r2SCAN+U run on ZnCoF6 [R-3], at 300 K finished: median mean free path Λ of thermal energy carriers = 20 nm, median vg (heat carriers) = 3.2 km s⁻¹, median lifetime of heat-carrying phonons = 6.8 ps
r2SCAN+rVV10 run on VSe4 [C2/c], at 300 K finished: median mean free path Λ of thermal energy carriers = 32 nm, median vg (heat carriers) = 2.1 km s⁻¹, median lifetime of heat-carrying phonons = 14 ps
r2SCAN+U run on FeVF6 [R-3, rhombohedral], T = 600 K finished: median mean free path Λ of thermal energy carriers = 6.2 nm, median vg (heat carriers) = 3.2 km s⁻¹, median lifetime of heat-carrying phonons = 2.0 ps
r2SCAN+rVV10 run on Ba2LaMnSe5 [Cmc21, orthorhombic], T = 300 K finished: median mean free path Λ of thermal energy carriers = 15 nm, median vg (heat carriers) = 1.5 km s⁻¹, median lifetime of heat-carrying phonons = 8.4 ps
r2SCAN run on Ga5P3Te2S [Pmm2], at 300 K finished: median mean free path Λ of thermal energy carriers = 140 nm, median vg (heat carriers) = 2.2 km s⁻¹, median lifetime of heat-carrying phonons = 58 ps
r2SCAN run on tetragonal spinel LiZnNbO4, T = 300 K finished: median mean free path Λ of thermal energy carriers = 61 nm, median vg (heat carriers) = 3.3 km s⁻¹, median lifetime of heat-carrying phonons = 17 ps
r2SCAN run on Cs2NaTlF6 [Fm-3m, cubic], T = 300 K finished: median mean free path Λ of thermal energy carriers = 12 nm, median vg (heat carriers) = 1.8 km s⁻¹, median lifetime of heat-carrying phonons = 6.0 ps
r2SCAN run on BaCr2S4 [Pmmn, orthorhombic], T = 300 K finished: median mean free path Λ of thermal energy carriers = 25 nm, median vg (heat carriers) = 2.8 km s⁻¹, median lifetime of heat-carrying phonons = 9.7 ps
r2SCAN run on Ho2HfS5 [Pnma, orthorhombic], T = 300 K finished: median mean free path Λ of thermal energy carriers = 44 nm, median vg (heat carriers) = 2.4 km s⁻¹, median lifetime of heat-carrying phonons = 17 ps
r2SCAN run on SrMg3TiN4 [Cm, monoclinic], T = 600 K finished: median mean free path Λ of thermal energy carriers = 6.5 nm, median vg (heat carriers) = 3.2 km s⁻¹, median lifetime of heat-carrying phonons = 2.4 ps
r2SCAN run on SrMg2Ga2N4 [Cm, monoclinic], T = 300 K finished: median mean free path Λ of thermal energy carriers = 45 nm, median vg (heat carriers) = 3.4 km s⁻¹, median lifetime of heat-carrying phonons = 13 ps
r2SCAN+U run on Zn2Mn3O8 [P63mc, hexagonal], T = 600 K finished: median mean free path Λ of thermal energy carriers = 27 nm, median vg (heat carriers) = 3.6 km s⁻¹, median lifetime of heat-carrying phonons = 6.9 ps